r2SCAN meta-GGA run on Ba2PdPt3As4 [P-4m2] finished: calculated band gap = 0.00 eV
HSE06 hybrid DFT run on AlBN2 [Pmc2_1], at p = 4 GPa finished: calculated band gap = 5.57 eV
HSE06 hybrid DFT run on NiCrO(PO4) [C2/c] finished: calculated band gap = 3.98 eV
optB88-vdW run on inverse spinel cobalt gallate [Imma] finished: calculated band gap = 0.00 eV; vs measured: CoGa2O4 (Fd-3m): optical gap 3.55 eV (single crystal, melt-grown bulk, ellipsometry)
HSE06 hybrid DFT run on Rb2MgAt4 [I4/mmm] finished: calculated band gap = 2.62 eV
HSE06 hybrid DFT run on Tl2U2S5 [Cmce] finished: calculated band gap = 1.77 eV
HSE06 hybrid DFT run on alpha-Cu4BaS3 finished: calculated band gap = 1.68 eV
HSE06 hybrid DFT run on Mn3Cu3O8 [R-3m] finished: calculated band gap = 0.32 eV
HSE06 hybrid DFT run on PdRh6Cr [P4/mmm] finished: calculated band gap = 0.00 eV
HSE06 hybrid DFT run on K2CdBiH [P21/m] finished: calculated band gap = 1.12 eV
HSE06 hybrid DFT run on PtZnLa2O6 (11-20) [R-3], 11.4 Å thick layer finished: calculated band gap = 2.21 eV
DFT (PBEsol) run on MgY2Se4 [C2] finished: calculated band gap = 2.26 eV
r2SCAN+D3(BJ) run on cesium lead tribromide [Cmcm] finished: calculated band gap = 3.11 eV
DFT-LDA run on Y3CdC [Pm-3m] finished: calculated band gap = 0.00 eV
HSE06 hybrid DFT run on KYbBr3 [Cm] finished: calculated band gap = 2.53 eV
HSE06 hybrid DFT run on In0.65Sc0.35TaO4 [P2/c], random alloy finished: calculated band gap = 5.44 eV
DSH run on AlInPAs [R3m], (0001)-plane biaxial strain: +0.5% finished: calculated band gap = 2.08 eV
HSE06 hybrid DFT run on Cd3ZnBa [I4mm], constrained to the BaZnIn3 lattice finished: calculated band gap = 0.00 eV
HSE03 run on SrMgPdGe2 [I-4m2], +1.5% shear strain between [100] and [001] finished: calculated band gap = 0.00 eV
HSE06 hybrid DFT run on Ca2Mn3O8 [C2/m] finished: calculated band gap = 3.53 eV
HSE06 hybrid DFT run on cesium closo-dodecaborate [Fm-3] finished: calculated band gap = 6.47 eV
TASK run on HfNH [F-43m] finished: calculated band gap = 3.02 eV
HSE06 hybrid DFT run on CaLiN [Pnma] finished: calculated band gap = 2.43 eV
HSE06 hybrid DFT run on Pb5SnSe6 [P4/mmm] finished: calculated band gap = 0.35 eV